Calculated properties

Formula; Symmetry; System; lab value; Method; Result
SrTb2O4; Pnma; (100) surface; -; r²SCAN; surface energy per unit area 1.15 J m-2
alpha-MoB2; P6/mmm; -; MoB2 (phase not stated): Debye temperature = 534 K (calorimetric, low temperature, acoustic modes only convention, low-temperature heat capacity); SevenNet-0 (machine-learned potential); "elastic stiffness c44 10.55 GPa; VRH Poisson's ratio 0.436; polycrystalline P-wave velocity 7.101 km/s; transverse sound velocity v_t of the polycrystalline aggregate 2.388 km/s; θ_D from the mean sound velocity 390.4 K"